First-principles data

1T-SnSe2(01-13) (space group No. 164), top layer Se, then Sn, from the bulk band edges
functional: DFT-HSE06
valence band maximum below the vacuum level: 6.42 eV

K3BP2 (space group C2/c), (110) surface, ending in P over K, from the bulk band edges
functional: r2SCAN+rVV10
valence band maximum below the vacuum level: 3.81 eV